Computed values

Q: What does r2SCAN+SOC give for RuSbP (Pmn21) (remark: The undoped crystal's own electrons and holes change the coefficient by 10 μV/K or more up to 10¹⁸ per cm³ at 300 K, up to 10²⁰ at 600 K and up to 10²⁰ at 900 K, and the second set's often at heavier doping and lower temperature too. Those values hang on the gap, and on giving electrons and holes the same relaxation time. r2SCAN usually makes a gap too narrow. HSE06 gives these bands a gap of 0.61 eV)?
A: The undoped conductivity over relaxation time (300 K) is 0.030 ×10¹⁸ per Ω m s, the undoped conductivity over relaxation time (600 K) is 0.78 ×10¹⁸ per Ω m s and the undoped conductivity over relaxation time (900 K) is 3.1 ×10¹⁸ per Ω m s.

Task: estimate the HSE06+SOC result for barium hafnium sulfide (Ba4Hf3S10) (I4/mmm).
Answer: undoped conductivity over relaxation time (a, 900 K) 0.0031 ×10¹⁸ per Ω m s

Q: What does HSE06+SOC give for Bi3SeS3 (P2_1/m)?
A: The undoped conductivity over relaxation time (300 K) is 240 ×10¹⁸ per Ω m s, the undoped conductivity over relaxation time (600 K) is 240 ×10¹⁸ per Ω m s and the undoped conductivity over relaxation time (900 K) is 230 ×10¹⁸ per Ω m s.

Q: What does r2SCAN+SOC give for lead selenide (Pb6Se5) (C2/m) (remark: The undoped crystal's own electrons and holes change the coefficient by 10 μV/K or more up to 10²⁰ per cm³ at 300 K, up to 10²¹ at 600 K and up to 10²¹ at 900 K, and the second set's often at heavier doping and lower temperature too. Those values, of which some even have their sign reversed, hang on the overlap, and on giving electrons and holes the same relaxation time. r2SCAN can close a real gap. HSE06 gives these bands no gap)?
A: The undoped conductivity over relaxation time (third, 300 K) is 37 ×10¹⁸ per Ω m s, the undoped conductivity over relaxation time (third, 600 K) is 42 ×10¹⁸ per Ω m s and the undoped conductivity over relaxation time (third, 900 K) is 48 ×10¹⁸ per Ω m s.

Q: What does r2SCAN+SOC give for Ag2CuAsS4 (I-4) (remark: The undoped crystal's own electrons and holes change the coefficient by 10 μV/K or more up to 10¹⁸ per cm³ at 600 K and up to 10¹⁹ at 900 K, and the second set's often at heavier doping and lower temperature too. Those values, of which some even have their sign reversed, hang on the gap, and on giving electrons and holes the same relaxation time. r2SCAN usually makes a gap too narrow. HSE06 gives these bands a gap of 1.34 eV)?
A: The undoped conductivity over relaxation time (300 K) is 3.9e-05 ×10¹⁸ per Ω m s, the undoped conductivity over relaxation time (600 K) is 0.028 ×10¹⁸ per Ω m s and the undoped conductivity over relaxation time (900 K) is 0.29 ×10¹⁸ per Ω m s.

Q: What does r2SCAN+SOC give for AgInS2 (R-3m) (remark: The undoped crystal's own electrons and holes change the coefficient by 10 μV/K or more up to 10¹⁹ per cm³ at 600 K and up to 10²⁰ at 900 K, and the second set's often at heavier doping and lower temperature too. Those values, of which some even have their sign reversed, hang on the gap, and on giving electrons and holes the same relaxation time. r2SCAN usually makes a gap too narrow. HSE06 gives these bands a gap of 0.90 eV)?
A: The undoped conductivity over relaxation time (300 K) is 0.0056 ×10¹⁸ per Ω m s, the undoped conductivity over relaxation time (600 K) is 0.61 ×10¹⁸ per Ω m s and the undoped conductivity over relaxation time (900 K) is 3.5 ×10¹⁸ per Ω m s.

Task: estimate the r2SCAN+SOC result for DyAsS (Pnma) (remark: The undoped crystal's own electrons and holes change the coefficient by 10 μV/K or more up to 10¹⁹ per cm³ at 300 K, up to 10¹⁹ at 600 K and up to 10²⁰ at 900 K, and the second set's often at heavier doping and lower temperature too. Those values, of which some even have their sign reversed, hang on the gap, and on giving electrons and holes the same relaxation time. r2SCAN usually makes a gap too narrow. In the DFT code and without spin-orbit coupling, HSE06 gives these bands a gap of 0.03 eV).
Answer: undoped conductivity over relaxation time (a, 300 K) 0.041 ×10¹⁸ per Ω m s, undoped conductivity over relaxation time (a, 600 K) 0.18 ×10¹⁸ per Ω m s, undoped conductivity over relaxation time (a, 900 K) 0.40 ×10¹⁸ per Ω m s, undoped conductivity over relaxation time (b, 300 K) 4.8 ×10¹⁸ per Ω m s, undoped conductivity over relaxation time (b, 600 K) 20 ×10¹⁸ per Ω m s and undoped conductivity over relaxation time (b, 900 K) 37 ×10¹⁸ per Ω m s

Q: What does r2SCAN+SOC give for YInS2 (R3m)?
A: The undoped conductivity over relaxation time (a, 600 K) is 0.00010 ×10¹⁸ per Ω m s, the undoped conductivity over relaxation time (a, 900 K) is 0.0074 ×10¹⁸ per Ω m s, the undoped conductivity over relaxation time (c, 600 K) is 0.00019 ×10¹⁸ per Ω m s and the undoped conductivity over relaxation time (c, 900 K) is 0.013 ×10¹⁸ per Ω m s.

Task: estimate the r2SCAN+SOC result for NaCu2NbS4 (Ama2).
Answer: undoped conductivity over relaxation time (900 K) 8.4e-05 ×10¹⁸ per Ω m s

Q: What does HSE06+SOC give for stannite Cu2BeSnS4?
A: The undoped conductivity over relaxation time (a, 600 K) is 7.4e-05 ×10¹⁸ per Ω m s, the undoped conductivity over relaxation time (a, 900 K) is 0.0066 ×10¹⁸ per Ω m s, the undoped conductivity over relaxation time (c, 600 K) is 4.2e-05 ×10¹⁸ per Ω m s and the undoped conductivity over relaxation time (c, 900 K) is 0.0032 ×10¹⁸ per Ω m s.

Task: estimate the HSE06+SOC result for monoclinic GeAs (C2/m).
Answer: undoped conductivity over relaxation time (best conducting, 600 K) 0.00097 ×10¹⁸ per Ω m s, undoped conductivity over relaxation time (best conducting, 900 K) 0.041 ×10¹⁸ per Ω m s, undoped conductivity over relaxation time (second, 600 K) 0.00075 ×10¹⁸ per Ω m s, undoped conductivity over relaxation time (second, 900 K) 0.034 ×10¹⁸ per Ω m s, undoped conductivity over relaxation time (third, 600 K) 0.00043 ×10¹⁸ per Ω m s and undoped conductivity over relaxation time (third, 900 K) 0.018 ×10¹⁸ per Ω m s

Task: estimate the r2SCAN+SOC result for zirconium palladium arsenide (Zr3Pd4As4) (Pm) (remark: The undoped crystal's own electrons and holes change the coefficient by 10 μV/K or more up to 10²⁰ per cm³ at 300 K, up to 10²¹ at 600 K and up to 10²¹ at 900 K, and the second set's often at heavier doping and lower temperature too. Those values, of which some even have their sign reversed, hang on the overlap, and on giving electrons and holes the same relaxation time. r2SCAN can close a real gap. HSE06 gives these bands no gap).
Answer: undoped conductivity over relaxation time (best conducting, 300 K) 27 ×10¹⁸ per Ω m s, undoped conductivity over relaxation time (best conducting, 600 K) 29 ×10¹⁸ per Ω m s, undoped conductivity over relaxation time (best conducting, 900 K) 31 ×10¹⁸ per Ω m s, undoped conductivity over relaxation time (second, 300 K) 25 ×10¹⁸ per Ω m s, undoped conductivity over relaxation time (second, 600 K) 27 ×10¹⁸ per Ω m s and undoped conductivity over relaxation time (second, 900 K) 30 ×10¹⁸ per Ω m s

Q: What does r2SCAN+SOC give for Cu2Ga2TeS3 (C2) (remark: The undoped crystal's own electrons and holes change the coefficient by 10 μV/K or more up to 10¹⁸ per cm³ at 900 K, and the second set's often at heavier doping and lower temperature too. Those values hang on the gap, and on giving electrons and holes the same relaxation time. r2SCAN usually makes a gap too narrow. HSE06 gives these bands a gap of 1.74 eV)?
A: The undoped conductivity over relaxation time (600 K) is 0.00033 ×10¹⁸ per Ω m s and the undoped conductivity over relaxation time (900 K) is 0.016 ×10¹⁸ per Ω m s.

Q: What does r2SCAN+SOC give for α-PbO (P4/nmm)?
A: The undoped conductivity over relaxation time (900 K) is 0.0012 ×10¹⁸ per Ω m s.

Task: estimate the HSE06+SOC result for CuHg2AlTe4 (Pmn21).
Answer: undoped conductivity over relaxation time (600 K) 0.00099 ×10¹⁸ per Ω m s and undoped conductivity over relaxation time (900 K) 0.025 ×10¹⁸ per Ω m s

Task: estimate the r2SCAN+SOC result for CaAl2Si2-type BaCd2As2 (P-3m1) (remark: The undoped crystal's own electrons and holes change the coefficient by 10 μV/K or more up to 10¹⁹ per cm³ at 900 K, and the second set's often at heavier doping and lower temperature too. Those values hang on the gap, and on giving electrons and holes the same relaxation time. r2SCAN usually makes a gap too narrow. HSE06 gives these bands a gap of 0.88 eV).
Answer: undoped conductivity over relaxation time (a, 600 K) 0.010 ×10¹⁸ per Ω m s, undoped conductivity over relaxation time (a, 900 K) 0.17 ×10¹⁸ per Ω m s, undoped conductivity over relaxation time (c, 600 K) 0.0017 ×10¹⁸ per Ω m s and undoped conductivity over relaxation time (c, 900 K) 0.034 ×10¹⁸ per Ω m s

Q: What does HSE06+SOC give for BeP2 (P21/c)?
A: The undoped conductivity over relaxation time (best conducting, 900 K) is 0.00058 ×10¹⁸ per Ω m s, the undoped conductivity over relaxation time (second, 900 K) is 0.00014 ×10¹⁸ per Ω m s and the undoped conductivity over relaxation time (third, 900 K) is 5.3e-05 ×10¹⁸ per Ω m s.

Task: estimate the r2SCAN+SOC result for Bi4Se5S (C2/m) (remark: The undoped crystal's own electrons and holes change the coefficient by 10 μV/K or more up to 10²⁰ per cm³ at 300 K, up to 10²¹ at 600 K and up to 10²¹ at 900 K, and the second set's often at heavier doping and lower temperature too. Those values, of which some even have their sign reversed, hang on the overlap, and on giving electrons and holes the same relaxation time. r2SCAN can close a real gap. HSE06 gives these bands a gap of 0.07 eV).
Answer: undoped conductivity over relaxation time (third, 300 K) 0.98 ×10¹⁸ per Ω m s, undoped conductivity over relaxation time (third, 600 K) 1.8 ×10¹⁸ per Ω m s and undoped conductivity over relaxation time (third, 900 K) 2.9 ×10¹⁸ per Ω m s

Task: estimate the r2SCAN+SOC result for Cu3PO4 (I-42m) (remark: The undoped crystal's own electrons and holes change the coefficient by 10 μV/K or more up to 10²¹ per cm³ at 300 K, up to 10²¹ at 600 K and up to 10²¹ at 900 K, and the second set's often at heavier doping and lower temperature too. Those values, of which some even have their sign reversed, hang on the overlap, and on giving electrons and holes the same relaxation time. r2SCAN can close a real gap. HSE06 gives these bands a gap of 1.26 eV).
Answer: undoped conductivity over relaxation time (a, 300 K) 15 ×10¹⁸ per Ω m s, undoped conductivity over relaxation time (a, 600 K) 20 ×10¹⁸ per Ω m s, undoped conductivity over relaxation time (a, 900 K) 26 ×10¹⁸ per Ω m s, undoped conductivity over relaxation time (c, 300 K) 12 ×10¹⁸ per Ω m s, undoped conductivity over relaxation time (c, 600 K) 16 ×10¹⁸ per Ω m s and undoped conductivity over relaxation time (c, 900 K) 22 ×10¹⁸ per Ω m s

Task: estimate the r2SCAN+SOC result for Cu2Al2Se3S (C2).
Answer: undoped conductivity over relaxation time (best conducting, 900 K) 0.00021 ×10¹⁸ per Ω m s, undoped conductivity over relaxation time (second, 900 K) 0.00020 ×10¹⁸ per Ω m s and undoped conductivity over relaxation time (third, 900 K) 0.00020 ×10¹⁸ per Ω m s

Task: estimate the r2SCAN+SOC result for YMgIn intermetallic (P-62m) (remark: The undoped crystal's own electrons and holes change the coefficient by 10 μV/K or more up to 10²⁰ per cm³ at 300 K, up to 10²¹ at 600 K and up to 10²¹ at 900 K, and the second set's often at heavier doping and lower temperature too. Those values, of which some even have their sign reversed, hang on the overlap, and on giving electrons and holes the same relaxation time. r2SCAN can close a real gap. HSE06 gives these bands no gap).
Answer: undoped conductivity over relaxation time (300 K) 54 ×10¹⁸ per Ω m s, undoped conductivity over relaxation time (600 K) 55 ×10¹⁸ per Ω m s and undoped conductivity over relaxation time (900 K) 57 ×10¹⁸ per Ω m s

Q: What does HSE06+SOC give for GeP3 (R-3m)?
A: The undoped conductivity over relaxation time (a, 300 K) is 330 ×10¹⁸ per Ω m s, the undoped conductivity over relaxation time (a, 600 K) is 330 ×10¹⁸ per Ω m s, the undoped conductivity over relaxation time (a, 900 K) is 330 ×10¹⁸ per Ω m s, the undoped conductivity over relaxation time (c, 300 K) is 590 ×10¹⁸ per Ω m s, the undoped conductivity over relaxation time (c, 600 K) is 580 ×10¹⁸ per Ω m s and the undoped conductivity over relaxation time (c, 900 K) is 580 ×10¹⁸ per Ω m s.

Q: What does HSE06+SOC give for Zn5Te4Se (P3m1)?
A: The undoped conductivity over relaxation time (600 K) is 1.4e-05 ×10¹⁸ per Ω m s and the undoped conductivity over relaxation time (900 K) is 0.0012 ×10¹⁸ per Ω m s.

Task: estimate the r2SCAN+SOC result for cubic LaH3 (remark: The undoped crystal's own electrons and holes change the coefficient by 10 μV/K or more up to 10¹⁸ per cm³ at 300 K, up to 10¹⁹ at 600 K and up to 10²⁰ at 900 K, and the second set's often at heavier doping and lower temperature too. Those values hang on the gap, and on giving electrons and holes the same relaxation time. r2SCAN usually makes a gap too narrow. HSE06 gives these bands a gap of 0.21 eV).
Answer: undoped conductivity over relaxation time (300 K) 0.31 ×10¹⁸ per Ω m s, undoped conductivity over relaxation time (600 K) 1.9 ×10¹⁸ per Ω m s and undoped conductivity over relaxation time (900 K) 4.7 ×10¹⁸ per Ω m s